According to r2SCAN, Ti5Cu (Cmmm) has a total magnetic moment per atom of 0.00 μB per atom.
At the r²SCAN+rVV10 level, Al2GeTe (R-3m) shows a total magnetic moment per atom of 0.00 μB per atom.